formula  space group  system  functional  result
BaTa4O6  P4/mmm, no. 123  K incorporated on the Ba sublattice, 1 in 4  HSE06  N(E) within ~0.4 eV of EF 0.135 states/eV per atom
La2Ni3IrAs4  P-4m2  -  r²SCAN  absolute local spin moment on Ir including SOC 0.37 μB; total ms (with SOC) 1.15 μB per formula unit
Yb2Ge  Pnma  (001) surface, ending in Yb over Ge  r²SCAN  mean of the two principal surface stresses (tension positive) -0.1 N/m
V2MoRh3  P4/mmm, no. 123  -  r²SCAN  mean Bader charge on vanadium atoms 1.03 e; mean Bader charge on molybdenum atoms 0.66 e; mean Bader charge on rhodium atoms -0.91 e